First-principles data

With DFT-HSE06, we obtain for rhombohedral AuPtSrZn (No. 160) a cell volume V (hexagonal axes, Z = 3) of 275.5 Å³.
With DFT-r2SCAN, we obtain for monoclinic CuPd4Pt3 (No. 12) a unit-cell volume (16 atoms) of 235.0 Å³.
With SevenNet-l3i5 (machine-learned potential), we obtain for cubic CoRu2Sb (No. 225) a volume of the unit cell (16 atoms) of 237.8 Å³.
Calculations on orthorhombic BW3 (No. 63) with PET-MAD-S 1.6 (machine-learned potential) yield a cell volume V of 212.7 Å³ and a number of formula units Z of 4.
Calculations on rhombohedral ordered NbSe0.5S1.5 (No. 166) with r²SCAN+rVV10 yield a volume of the unit cell (hexagonal axes, 36 atoms) of 744.1 Å³ and a volume per atom of 20.67 Å³.
With SevenNet-l3i5 (machine-learned potential), we obtain for rhombohedral Al4O12Zr3 (No. 148) a unit cell volume (hexagonal axes) of 615.5 Å³ and a number of formula units Z of 3.
With MACE-MPA-0 (machine-learned potential), we obtain for orthorhombic Fe4GeSiZr (No. 65) a unit-cell volume of 369.4 Å³, a number of formula units Z of 4 and a volume per atom of 13.19 Å³.
Calculations on AlB2N3 (P-3m1) with r²SCAN+rVV10 yield a unit cell volume of 131.5 Å³ and a number of atoms in the cell of 12.
With DFT-r2SCAN, we obtain for hexagonal IrLa (No. 194) a cell volume (4 atoms) of 100.4 Å³ and a volume per atom of 25.09 Å³.
Calculations on trigonal SSe3W2 (No. 156) with DFT (LDA) yield a volume of the conventional unit cell of 113.0 Å³, a number of formula units Z of 1 and a volume per atom of 18.83 Å³.
With DFT-r2SCAN, we obtain for tetragonal magnesium fluoride a cell volume V of 65.04 Å³ and a number of formula units Z of 2.
With PBEsol+D3(BJ), we obtain for InTe (P63/mmc) a unit cell volume (8 atoms) of 264.6 Å³.
Calculations on monoclinic In3N4Ti (No. 6) with DFT-HSE06 yield a unit cell volume (8 atoms) of 119.3 Å³ and a volume per atom of 14.91 Å³.
Calculations on tetragonal Hf2InSc4Tl (No. 123) with HSE12s yield a volume of the conventional unit cell (Z = 2) of 372.6 Å³.
Calculations on cubic manganese gallium nitride (Mn3GaN) (No. 221) with DFT-r2SCAN yield a unit cell volume of 63.25 Å³, a number of atoms in the cell of 5 and a volume per atom of 12.65 Å³.
With DFT-r2SCAN, we obtain for rhombohedral Al2Co4MnSc (No. 166) a cell volume V (hexagonal axes, Z = 3) of 292.3 Å³.
With DFT-PBEsol, we obtain for tetragonal HfNbRh6 (No. 123) a unit-cell volume (Z = 1) of 115.8 Å³.
Calculations on Ti3ZrO8 (P-42m) with MACE-MPA-0 (machine-learned potential) yield a volume of the unit cell (12 atoms) of 128.6 Å³ and a volume per atom of 10.72 Å³.
Calculations on trigonal Mo3N4P (No. 162) with r²SCAN+rVV10 yield a unit-cell volume (Z = 6) of 539.5 Å³ and a volume per atom of 11.24 Å³.
With DFT (LDA), we obtain for cubic AlGa7 (No. 225) a volume of the unit cell of 540.5 Å³ and a number of formula units Z of 4.
With DFT-PBEsol, we obtain for orthorhombic ordered Mg0.5Cd0.5Se (No. 31) a volume of the unit cell of 217.2 Å³, a number of atoms in the cell of 8 and a volume per atom of 27.16 Å³.
Calculations on orthorhombic AsIZn (No. 63) with DFT (LDA) yield a volume of the conventional unit cell (12 atoms) of 337.7 Å³.
Calculations on hexagonal Ga3Hf3Zr2 (No. 193) with DFT-r2SCAN yield a volume of the unit cell of 317.6 Å³, a number of formula units Z of 2 and a volume per atom of 19.85 Å³.
Calculations on trigonal Hf3N4Sc2 (No. 164) with DFT-r2SCAN yield a volume of the conventional unit cell (Z = 1) of 114.8 Å³.